Computed values

Compound & Symmetry & Case & Method & Remark & Result \\
\hline
monoclinic BaSr2Zn3O6 (barium strontium zinc oxide) & C2 & - & r2SCAN & - & volume per atom 15.7 A^3/atom \\
orthorhombic intermetallic CaCu2 & Imma & - & r2SCAN & - & lightness (L*) 85; CIE 1976 a* coordinate -3; b* value 10; CIELAB chroma C* 11 \\
tetragonal intermetallic CaZrRh & P4/nmm & - & r2SCAN & - & lightness (L*) 70; CIE 1976 a* coordinate 5; b* value 0.00; CIELAB chroma C* 5 \\
orthorhombic Sc4ZrN5 (scandium zirconium nitride) & Immm & (0 1 0) facet, Sc4ZrN5-terminated, with Sc4ZrN5 beneath & r2SCAN & - & surface relaxation Δz of the outer N atoms (relative to the slab center, outward positive) -0.03 angstrom; surface relaxation Δz of the outer Sc atoms (relative to the slab center, outward positive) -0.07 angstrom; surface relaxation Δz of the outer Zr atoms (relative to the slab center, outward positive) -0.12 angstrom \\
monoclinic intermetallic Cu6GaAl3 & P21/m & - & r2SCAN & - & DOS(EF) 0.23 per eV per atom \\
SrRhSn & P4/nmm & - & r2SCAN+rVV10 & metallic, and in good metals electrons carry most of the heat & electronic part of the thermal conductivity (WF law, r2SCAN, 300 K) 20 W/(m·K); Pugh ratio (K/G) 1.95; speed of sound (longitudinal) 3.77 km/s; speed of sound (transverse waves) 2.08 km/s; average acoustic velocity 2.32 km/s; Debye temperature θD 235 K; glass limit of κ_lat 0.51 W/(m·K) \\
monoclinic ZrSe2S & P21/m & - & r2SCAN+rVV10 & - & electric field gradient Vzz at Zr 1.70 ×10²¹ V/m²; EFG asymmetry parameter η at the Zr site 0.82; magnitude of the Zr quadrupole coupling constant 7.24 MHz; position of the highest-frequency peak in the zirconium NQR spectrum 1.97 MHz; electric field gradient Vzz at S -1.72 ×10²¹ V/m²; EFG asymmetry parameter η at the S site 0.94 \\
cubic intermetallic Ca12Ag6Sn & Im-3 & - & r2SCAN & - & shortest Ag–Ag bond length 2.72 angstrom; shortest Ca–Ag distance 2.95 angstrom; shortest Ca–Sn distance 3.60 angstrom \\